When the (001) surface plane of B1 LaSb (19.4 Å thin film) is calculated with PBE, the E_surf is 0.49 J/m2. We ran r2SCANh on KCaSb (F-43m) and found that its net magnetic moment μ is 0.00 μB/atom.